Crystal  Symmetry  Theory  net magnetic moment μ [μB per atom]
Ni4RhTe4  Fm-3m  GGA-PBEsol  0.00
LaRhP  No. 194  GGA-PBEsol  0.00